First-principles data

Sc₆Bi₂PS₃ (C2/m) was studied in LDA, where its unit cell volume equals 467.1 Å³ and its number of formula units Z equals 2.

CrWO₄ (Immm) was studied in r²SCAN, where its unit cell volume equals 251.5 Å³ and its number of atoms in the cell equals 24.

Within r²SCAN, MoCo₂Si₃ (R3m) is found to have a unit cell volume (hexagonal axes) of 238.9 Å³ and a number of formula units Z of 3.

Within PET-OMat-S (machine-learned potential), GeSi3 (P2/m) is found to have a unit cell volume of 169.2 Å³ and a number of atoms in the cell of 8.

Y3ScZn8 (R3m) was studied in r²SCAN, where its unit cell volume (hexagonal axes) equals 657.7 Å³ and its number of atoms in the cell equals 36.

Within vdW-DF-C09, InP (P4/mmm) is found to have a unit cell volume (2 atoms) of 43.44 Å³.

Within HSE06, CuAl8 (I4/mmm) is found to have a unit cell volume (18 atoms) of 283.4 Å³.

Within LDA, PtIr₂Au₃ (P4mm) is found to have a unit cell volume (6 atoms) of 92.79 Å³.